DFT results

Compound; Symmetry; Case; Theory; Result
AlO6Y3; Cmc21; mobile holes (h⁺); r2SCAN+SOC; "highest power factor over relaxation time (300 K) 12 ×10¹⁰ W/(m K² s); highest power factor over relaxation time (600 K) 20 ×10¹⁰ W/(m K² s); highest power factor over relaxation time (900 K) 25 ×10¹⁰ W/(m K² s)"
PS2Te3Y6; C2/m; -; r2SCAN+rVV10; "unscreened plasma energy of free electrons 3.02 eV; least unscreened plasma energy over polarisations 1.84 eV; lowest plasmon 16.61 eV; sunlight absorbed by an opaque piece 53 %; daylight through a 10 nm film 43 %; width of hyperbolic range 0.76 eV"